{"compound": "RuSi2Al6", "space_group": "P-62m", "method": "HSE06", "computed Eg [eV]": 0.0}